Simulation summary

NdTiTaO6 in #26
functional: r²SCAN
remark: 4f moments left out
magnetic moment: 0.00 μB/atom

cubic SrCl2
functional: HSE06@PBE
calculated smallest direct gap: 6.843 eV
experiment: band gap = 7.5 eV